DFT results

At the r2SCAN level, Sr₂MgSn₆ (P3̄m1) shows an imaginary dielectric function ε2 (interband only) at 3 eV of 14 and an imaginary dielectric function ε2 (interband only) at 5 eV of 4.5.
According to r2SCAN, CuPt₂Se₄ (P2/m) has a DOS at the Fermi level (SOC included) of 0.02 per eV per atom.
At the HSE06 level, NaSr₂Nb₃O₁₀ (P4/mmm) shows a theoretical band gap of 2.93 eV.
According to LDA, a (112̄0) slab of BaCuSi (P6̄m2) (slab thickness = 10.3 Å) has an E_vac − EF of 3.06 eV.
At the r²SCAN with spin–orbit coupling level, CrIr₂Pt (P4/mmm) shows a spin magnetisation of 0.41 T.
According to r²SCAN+rVV10, KLi₂ReBr₈ (P1̄) has a theoretical band gap of 0.00 eV.
According to LDA, PbGe5Si2 (P3m1) (remark: doubtful: it includes the strain energy of another functional's geometry) has an E_form of 0.14 eV per atom.
According to HSE06, a disordered solid solution of Mg₀.₇₅Zn₀.₂₅Al₂O₄ (Fd3̄m) has a theoretical Eg^SOC of 6.76 eV, a theoretical minimum vertical gap between the valence and conduction bands of 6.80 eV and a theoretical band-gap bowing of 0.65 eV.
At the r²SCAN with spin–orbit coupling level, electrons in ZnV2O6 (P-1) shows a Seebeck coefficient at 900 K and a carrier concentration of 1e+18 cm⁻³ of -798 uV/K, a Seebeck coefficient at 900 K and a carrier concentration of 1e+19 cm⁻³ of -600 uV/K, a Seebeck coefficient at 900 K and a carrier concentration of 1e+20 cm⁻³ of -402 uV/K and a Seebeck coefficient at 900 K and a carrier concentration of 1e+21 cm⁻³ of -204 uV/K.
According to r²SCAN+rVV10, MgSn₃Te₄ (P4/mmm) has a plasmonic quality factor −ε1/ε2 at 633 nm of 0.36, an opaque-surface solar absorptance α_sol of 37 %, a visible light transmission (VLT) through a 10 nm film of 19 %, a width of the hyperbolic frequency range of 0.00 eV and an average interband contribution to Im(ε) in the 800–2500 nm range of 30.
According to r2SCAN, Ti6BBi2 (P-62m) has a DOS at the Fermi level of 0.34 per eV per atom.
At the r²SCAN+rVV10 level, IO₂F (P2₁2₁2₁) (calculated at 300 K) shows a Λ_median of heat-carrying phonons of 10 nm, a median phonon group velocity (heat-carrying modes) of 1.9 km/s and a κ-weighted median phonon relaxation time of 5.3 ps.
According to HSEsol, a (010) slab of Mg₃Ag₃Zn₂ (Immm) (slab thickness = 11.2 Å) has an E_vac − EF of 4.17 eV.
At the r2SCAN level, BiB₂O₄F (P3₂) (calculated at 600 K) shows a lattice contribution to the thermal conductivity of 1.7 W/(m K), an isotopically pure lattice thermal conductivity of 1.7 W/(m K), a κ_lat (grain size 100 nm) of 1.5 W/(m K), a lattice heat diffusivity of 0.51 mm²/s, a ρc_v of 3.30 MJ/(m³ K) and a heat-capacity-weighted anharmonic phonon linewidth as a percentage of frequency of 4.1.
At the r²SCAN+rVV10 level, Ta₆CN₂ (P3̄1m) (partner: Mg(0001)) shows an adhesion energy per unit area on Mg(0001) calculated with r2SCAN+rVV10 of 3.25 J/m2.
At the r²SCAN+rVV10 level, In₂GaBi (P2₁/m) shows a DOS at the Fermi level (SOC included) of 0.48 per eV per atom.